Simulation summary

| Formula | Symmetry | System | Functional | Remark | Result | experiment |
|---|---|---|---|---|---|---|
| Zn4O3S | I-42m | - | DFT (r2SCAN) | without LO-TO splitting | highest zone-center phonon 500 cm-1 | - |
| SiC | P3m1 | point defect Si_i, at the allowed chemical potentials that minimize its formation energy | r2SCAN with HSE06 band edges | further charges may be stable | formation energy with Fermi level at valence band top (charge +4) 2.83 eV; formation energy with Fermi level at valence band top (charge +3) 4.19 eV; formation energy with Fermi level at valence band top (charge +2) 4.94 eV; formation energy with Fermi level at valence band top (charge +1) 7.38 eV; formation energy with Fermi level at valence band top (charge 0) 9.91 eV | - |
| ZnTe | F-43m | Cl on Te's site next to Cl on Te's site | hybrid DFT (HSE06) | - | net spin moment (charge +2) 0 μB | - |
| Nd3MnBi5 | P63/mcm | - | r2SCAN+rVV10 | - | mean Bader charge (Nd) 1.43 e; mean Bader charge (Mn) 0.66 e; mean Bader charge (Bi) -0.99 e | - |
| Mg2Ir5PtB2 | P4/mbm | - | DFT (r2SCAN) | - | resistivity times mean free path along worst axis 27.5 ×10⁻¹⁶ Ω m² | - |
| PtSe2 | R-3m | holes | r2SCAN+SOC | The undoped crystal's own electrons and holes change the coefficient by 10 μV/K or more up to 10¹⁹ per cm³ at 600 K and up to 10²⁰ at 900 K, and the second set's often at heavier doping and lower temperature too. Those values, of which some even have their sign reversed, hang on the gap, and on giving electrons and holes the same relaxation time. r2SCAN usually makes a gap too narrow. HSE06 gives these bands a gap of 0.76 eV | Seebeck coefficient at 300 K (doping 1e+18 per cm³) 592 μV/K; Seebeck coefficient at 300 K (doping 1e+19 per cm³) 394 μV/K; Seebeck coefficient at 300 K (doping 1e+20 per cm³) 199 μV/K; Seebeck coefficient at 300 K (doping 1e+21 per cm³) 54 μV/K | - |
| YPd7Ga2 | I4/mmm | - | DFT (r2SCAN) | - | unscreened plasma energy of free electrons 3.50 eV; least unscreened plasma energy over polarisations 3.23 eV; plasmonic quality −ε1/ε2 at 633 nm 0.04; sunlight absorbed by an opaque piece 42 %; daylight through a 10 nm film 20 %; width of hyperbolic range 0.00 eV | - |
| Dy3CuGeSe7 | P63 | point defect Al_Ge | r2SCAN with HSE06 band edges | further charges may be stable; 4f levels left out | transition level above valence band (0/-1) 0.24 eV; transition level below conduction band (0/-1) 1.79 eV | - |
| CsK3Ag2P2 | Pm | - | r2SCAN+rVV10 | - | volume 29 Å³/atom | - |
| Ru3As10P2 | P-1 | - | DFT (PBEsol) | doubtful | mean electronic relative permittivity 23.20; long-wavelength refractive index (mean over directions) 4.817 | - |
| HfTiZnGa | I-4m2 | - | MS1 | - | density of states within about 0.2 eV of the Fermi level 0.734 states/eV per atom; mean Fermi velocity 3.557 10⁵ m/s | - |
| Mg2ZnWN4 | I-42m | - | DFT (r2SCAN) | signs depend on the cell's orientation | electrons' part of the Pockels coefficient (r41) 1.21 pm/V; electrons' part of the Pockels coefficient (r63) 1.02 pm/V | - |
| Ru6Zn5P | Immm | - | DFT (r2SCAN) | - | volume 13 Å³/atom | - |
| P213 CoSi(111) on R-3m La2GeI2(0001) | - | - | r2SCAN+rVV10 | - | shortest distance across 2.64 Å; interface dipole 0.62 eV | - |
| CoGaCrO4 | P4122 | at 300 K | r2SCAN+U | - | lattice thermal conductivity within one 100 nm grain (a) 9.3 W/(m K); lattice thermal conductivity within one 100 nm grain (b) 9.3 W/(m K); lattice thermal conductivity within one 100 nm grain (c) 10 W/(m K) | - |
| zinc-blende AlP | F-43m | - | DFT (r2SCAN) | - | calculated band gap 1.9 eV | band gap 2.43 eV (zincblende, 300 K, indirect) |